Formula; Symmetry; Functional; Remark; Result
Li3TlO2; P-3m1; r2SCANh; -; total spin moment 0.00 μB per formula unit
KU2S6; No. 71; HISS; "doubtful: the k-mesh, or the interpolation on it, may be too coarse; another spin order may be lower"; total spin moment per formula unit 3.40 μB
CoNi7Si8; No. 6; r2SCAN; -; total spin moment 0.00 μB per formula unit
SrMg2MnN4; No. 31; r2SCAN; -; net moment per formula unit 1.00 μB
Cu3Sn; No. 63; r2SCAN; -; total spin moment 0.00 μB per formula unit
ZnBe2S3; No. 119; r2SCAN+rVV10; -; total spin moment 0.00 μB/formula unit
famatinite Cu3SbS4; I-42m; r2SCAN; -; magnetic moment per formula unit 0.00 μB
SrSeO3; No. 11; r2SCAN+rVV10; -; magnetic moment 0.00 μB/formula unit
Sr2NiRh2; No. 64; r2SCAN; the magnetic order is undecided; total magnetic moment 0.00 μB per formula unit
KSr2YPtZn3; No. 156; r2SCAN+rVV10; -; total magnetic moment 0.00 μB/formula unit
Fe21Ga7O40; No. 5; r2SCAN+U; -; net magnetic moment 51.0 μB/formula unit
Ba3In2O5Cl2; No. 139; r2SCAN; -; net moment per formula unit 0.00 μB
Mg3WO6; R3; r2SCAN+rVV10; -; M_tot per f.u. 0.00 Bohr magnetons
Co2Fe3Ni3; No. 99; r2SCAN; another spin order may be lower; magnetic moment 14.07 μB per formula unit
Pr2Cd3Sb4; No. 63; r2SCAN+rVV10; 4f moments left out; net magnetic moment 0.00 μB per formula unit
MgGa2TiO6; No. 33; r2SCAN+rVV10; -; net moment 0.00 μB/formula unit
D019 VCo3; No. 194; PBE; -; total spin moment 0.00 μB/formula unit
CrPt3Se8; C2/m; OFR2; another spin order may be lower; magnetic moment per formula unit 2.77 μB
SbSeI; No. 31; optB86b-vdW; -; total magnetic moment 0.00 μB per formula unit
Ti2WB5; No. 63; r2SCAN; -; magnetic moment 0.00 μB/formula unit
HfNbTi2O8; Cmmm; r2SCAN; another spin order may be lower; magnetic moment 0.99 μB/formula unit
CuSc2TaN4; No. 14; r2SCAN; -; magnetic moment 0.00 μB/formula unit
MnHgCl2; No. 12; HSE06; doubtful: it relaxed to a cell whose proportions differ from the given one's by over 8%; magnetic moment per formula unit 0.00 μB
Lu2HgSiO6; No. 134; r2SCAN+rVV10; -; magnetic moment 0.00 μB/formula unit
SrPdSi3; P4/nmm; r2SCAN; -; magnetic moment per formula unit 0.00 μB
Cu2MgSiTe4; No. 121; r2SCAN; -; magnetic moment 0.00 μB/formula unit
Eu2Rh5B4; Fmmm; r2SCAN; -; net magnetic moment 13.34 μB/formula unit
Li5SiN3; No. 5; PBE; -; magnetic moment per formula unit 0.00 μB
Hf5Mn4Ag; No. 123; r2SCAN; -; magnetic moment 5.01 μB per formula unit
PrIr3Al2; P6/mmm; r2SCAN; 4f moments left out; magnetic moment per formula unit 0.00 μB
Ca2HgF6; No. 164; r2SCAN+rVV10; -; total spin moment 0.00 μB per formula unit
Ni6BP2; No. 139; r2SCAN; -; total spin moment 0.00 μB/formula unit